We ran DFT (r2SCAN) on Y3MgIn2 in Cmmm and found that its plasma energy (a) is 3.3 eV, its plasma energy (b) is 2.2 eV and its plasma energy (c) is 3.5 eV.